PBEsol+DMFT gives Mo4B2SnGe (space group P-6m2) an electronic specific heat coefficient of 9.440 mJ/(mol K²).
PBEsol+DMFT gives HfTiZr$_{2}$O$_{2}$ (space group Pm, #6) (ordered Pm structure with 46% unlike-atom pairs) an electronic specific heat coefficient of 4.608 mJ/(mol K²).
PBEsol+DMFT predicts that vanadium diselenide (VSe2) (space group R$\bar{3}$m, #166) (in the TaSe$_{2}$ lattice) has an electronic specific heat coefficient of 19.422 mJ/(mol K²).
PBEsol+DMFT predicts that CoAg (space group R-3m) (+1.6% biaxial strain in the (0001) plane) has an electronic specific heat coefficient of 100.74 mJ/(mol K²).
PBEsol+DMFT gives TaNi$_{7}$ (space group Fm$\bar{3}$m, #225) an electronic specific heat coefficient of 45.088 mJ/(mol K²).
PBEsol+DMFT gives ZrNbTiGe2 (space group Cmmm) an electronic specific heat coefficient of 7.775 mJ/(mol K²).
PBEsol+DMFT gives NbVS$_{5}$ (space group P4/nmm, #129) an electronic specific heat coefficient of 4.305 mJ/(mol K²).
In the lab, Nb3Sn (Pm-3n) shows a Sommerfeld coefficient of 54.8 mJ/(mol K²) (A15). PBEsol+DMFT gives A15 Nb3Sn (space group Pm-3n) an electronic specific heat coefficient of 21.780 mJ/(mol K²).
PBEsol+DMFT predicts that Y3TaCo8 (space group R3m) has an electronic specific heat coefficient of 54.98 mJ/(mol K²).
PBEsol+DMFT predicts that CoGaAl (space group P4$_{2}$/mmc, #131) has an electronic specific heat coefficient of 4.539 mJ/(mol K²).
PBEsol+DMFT gives Co$_{5}$Ni$_{4}$ (space group I4/mmm, #139) (applied [001]–[110] shear of +1.5%) an electronic specific heat coefficient of 194.40 mJ/(mol K²).
In experiments on TiB (Pnma), the Sommerfeld coefficient is 2.96 mJ/(mol K²). PBEsol+DMFT predicts that B27-titanium monoboride (TiB) has an electronic specific heat coefficient of 2.668 mJ/(mol K²).
PBEsol+DMFT gives PdAgO$_{2}$ (space group Pmmm, #47) an electronic specific heat coefficient of 4.544 mJ/(mol K²).
PBEsol+DMFT gives TiV$_{2}$Se$_{6}$ (space group C2/m, #12) an electronic specific heat coefficient of 41.337 mJ/(mol K²).
PBEsol+DMFT predicts that CoCu$_{6}$ (space group R$\bar{3}$, #148) has an electronic specific heat coefficient of 34.391 mJ/(mol K²).
PBEsol+DMFT gives MoCo (space group Pm$\bar{3}$m, #221) (in the TiCo lattice) an electronic specific heat coefficient of 25.56 mJ/(mol K²).